First-principles data

| compound | space group | theory | bulk modulus [GPa] |
|---|---|---|---|
| Y5Pt2In | I4/mcm | r²SCAN | 66 |